[PBEsol] BaCa3Pd (Pm-3m, no. 221): unit cell volume (5 atoms) = 186.0 Å³
[MACE-MPA-0 (machine-learned potential)] Sn (I4/mmm, no. 139): unit cell volume = 301.1 Å³, number of atoms in the cell = 8
[r²SCAN] Pd3CuO (Pm-3m): unit cell volume (5 atoms) = 69.77 Å³
[r²SCAN+rVV10] Sc4RuCo (I422, no. 97): unit cell volume (Z = 2) = 227.8 Å³
[r²SCAN] BaHf(BO3)2 (R-3c, no. 167): unit cell volume (hexagonal axes, 60 atoms) = 781.2 Å³, volume per atom = 13.02 Å³
[PBEsol] RbAuH2I4 (I222, no. 23): unit cell volume (16 atoms) = 522.6 Å³
[r²SCAN+rVV10] BaLa7Bi8 (Fm-3m): unit cell volume = 2385 Å³, number of atoms in the cell = 64
[PBEsol] CoNiAl (F-43m, no. 216): unit cell volume = 159.6 Å³, number of atoms in the cell = 12, volume per atom = 13.30 Å³
[r²SCAN] Nb2Fe3Co (P63/mmc, no. 194): unit cell volume (Z = 2) = 163.1 Å³
[SOGGA] In2GaAl3P6 (P3m1, no. 156): unit cell volume = 261.2 Å³, number of formula units Z = 1
[rVV10] At2Br (C2, no. 5): unit cell volume (Z = 4) = 504.4 Å³
[PBEsol] LiCaGaP2 (I-4m2, no. 119): unit cell volume = 179.6 Å³, number of formula units Z = 2, volume per atom = 17.96 Å³
[r²SCAN] YZr2Mo4Ge2Si2 (Immm, no. 71): unit cell volume = 387.2 Å³, number of atoms in the cell = 22
[PBEsol] Ca2LaRh (Cmcm): unit cell volume (Z = 4) = 482.9 Å³
[SevenNet-l3i5 (machine-learned potential)] HfNbCN (P3m1, no. 156): unit cell volume (Z = 1) = 46.96 Å³
[PBEsol] 21R-SiC: unit cell volume (hexagonal axes, 42 atoms) = 434.1 Å³, volume per atom = 10.34 Å³